First-principles data

Ge1 Ir2 Nb2 Sn1 in Pm; r2SCAN; density-of-states mass of conduction electrons: 0.45 m0; effective density of states for electrons at T = 300 K: 7.5e+18 cm^-3; energy separation between the two lowest conduction bands: 0.01 eV; valence-band hole effective mass: 0.74 m0; valence-band density-of-states effective mass: 1.3 m0; VB effective density of states at 300 K: 3.7e+19 cm^-3
K3 Sb3 Se8 U1 in R-3m; r2SCAN+rVV10; density-of-states mass of conduction electrons: 1.2 m0; effective density of states for electrons at T = 300 K: 3.4e+19 cm^-3; energy offset of the next same-spin conduction band: 0.05 eV; valence-band hole effective mass: 7.2 m0; valence-band density-of-states effective mass: 8.0 m0; VB effective density of states at 300 K: 5.7e+20 cm^-3
K2NaCdCl5 in Cmc21; r2SCAN+rVV10; density-of-states mass of conduction electrons: 0.52 m0; effective density of states for electrons at T = 300 K: 9.3e+18 cm^-3; energy separation between the two lowest conduction bands: 0.42 eV; valence-band hole effective mass: 8.0 m0; valence-band density-of-states effective mass: 11 m0; VB effective density of states at 300 K: 9.7e+20 cm^-3
Al1 F4 Rb1 in Pmmn; r2SCAN; density-of-states mass of conduction electrons: 0.50 m0; effective density of states for electrons at T = 300 K: 8.9e+18 cm^-3; energy separation between the two lowest conduction bands: 1.62 eV; valence-band hole effective mass: 7.2 m0; valence-band density-of-states effective mass: 7.8 m0; VB effective density of states at 300 K: 5.5e+20 cm^-3